Computed values

* VEuNaO4 in Cmcm: r2SCAN avg. Bader vol. (Na) 9.2 Å³, avg. Bader vol. (Eu) 17.6 Å³, avg. Bader vol. (V) 7.9 Å³, avg. Bader vol. (O) 17.3 Å³
* Zn4NiZr in Pmma: r2SCAN avg. Bader vol. (Zr) 15.3 Å³, avg. Bader vol. (Ni) 14.2 Å³, avg. Bader vol. (Zn) 14.8 Å³
* Y2PtAuAl4 in Amm2: r2SCAN avg. Bader vol. (Y) 15.7 Å³, avg. Bader vol. (Pt) 35.8 Å³, avg. Bader vol. (Au) 34.3 Å³, avg. Bader vol. (Al) 12.8 Å³
* SrI2·H2O in Pnma: r2SCAN avg. Bader vol. (Sr) 19.9 Å³, avg. Bader vol. (O) 16.5 Å³, avg. Bader vol. (H) 2.5 Å³, avg. Bader vol. (I) 50.6 Å³
* CrLaGe3 in P63/mmc: r2SCAN avg. Bader vol. (La) 21.3 Å³, avg. Bader vol. (Cr) 12.4 Å³, avg. Bader vol. (Ge) 21.8 Å³
* Pt9CaBa2 in R-3m: r2SCAN avg. Bader vol. (Ba) 21.4 Å³, avg. Bader vol. (Ca) 13.7 Å³, avg. Bader vol. (Pt) 20.1 Å³
* Sr3LaBiCu2HgO10 in P1: r²SCAN+U avg. Bader vol. (Sr) 16.3 Å³, avg. Bader vol. (La) 17.7 Å³, avg. Bader vol. (Bi) 15.4 Å³, avg. Bader vol. (Cu) 8.4 Å³, avg. Bader vol. (Hg) 23.2 Å³, avg. Bader vol. (O) 13.3 Å³
* BiTi2S in R-3m: r2SCAN avg. Bader vol. (Ti) 11.1 Å³, avg. Bader vol. (Bi) 31.7 Å³, avg. Bader vol. (S) 21.1 Å³
* SmTl9Te6 in I4/m: r²SCAN+rVV10 avg. Bader vol. (Tl) 29.3 Å³, avg. Bader vol. (Sm) 20.2 Å³, avg. Bader vol. (Te) 39.6 Å³
* SnAu3Ba3 in C2/m: r2SCAN avg. Bader vol. (Ba) 30.0 Å³, avg. Bader vol. (Au) 35.8 Å³, avg. Bader vol. (Sn) 30.2 Å³
* Cu6Pd12Ta in R-3: r2SCAN avg. Bader vol. (Ta) 12.3 Å³, avg. Bader vol. (Pd) 15.4 Å³, avg. Bader vol. (Cu) 11.5 Å³
* FeCu2Li3O6 in C2/m: r²SCAN+U avg. Bader vol. (Li) 2.9 Å³, avg. Bader vol. (Cu) 7.6 Å³, avg. Bader vol. (Fe) 7.3 Å³, avg. Bader vol. (O) 12.3 Å³